{"formula": "HHgI", "sg": "C2", "xc": "r²SCAN+rVV10", "energy above the ground-state hull [meV per atom]": 41, "cohesive energy Ec [eV per atom]": 1.67, "density ρ [g/cm^3]": 6.11, "formation enthalpy with spin-orbit coupling [eV per atom]": -0.154}